| formula | symmetry | theory | remark | result |
|---|---|---|---|---|
| ZrHfS3Te | P3m1 | rVV10 | - | unit-cell volume (6 atoms) 151.2 Å³ |
| Zr3ScFeCo3 | C2/c | PBEsol | doubtful: it relaxed to a cell whose proportions differ from the given one's by over 8% | unit-cell volume (Z = 4) 488.9 Å³ |
| Ca2SnN2 | Cmce | r2SCAN | - | unit-cell volume (Z = 8) 684.8 Å³ |
| Mg2Cd2CaZnSe6 | Cm | MACE-MPA-0+D3(BJ) (machine-learned potential) | - | unit-cell volume 666.7 Å³; number of atoms in the cell 24 |
| Zr2CuCd | Fm-3m | PBE | - | unit-cell volume 316.5 Å³; number of atoms in the cell 16 |
| Mn2Ni2PdCu | I4/mmm | r2SCAN | - | unit-cell volume (Z = 4) 306.8 Å³; volume per atom 12.78 Å³ |
| TaMoS3Te | P3m1 | LDA | - | unit-cell volume (6 atoms) 114.2 Å³ |
| BaGeSi3O9 | P63 | r2SCAN | - | unit-cell volume 378.3 Å³; number of atoms in the cell 28; volume per atom 13.51 Å³ |
| Mn3FeAl6 | Amm2 | PET-OMat-S (machine-learned potential) | - | unit-cell volume (20 atoms) 260.4 Å³ |
| WSe3 | P-1 | revTPSS | - | unit-cell volume 365.4 Å³; number of atoms in the cell 16 |
| Ge2BiSbSe5 | R3m | rev-vdW-DF2 | - | unit-cell volume (hexagonal axes, 27 atoms) 709.3 Å³; volume per atom 26.27 Å³ |
| PrPtPdMg | P63mc | PBEsol | - | unit-cell volume 158.3 Å³; number of atoms in the cell 8; volume per atom 19.78 Å³ |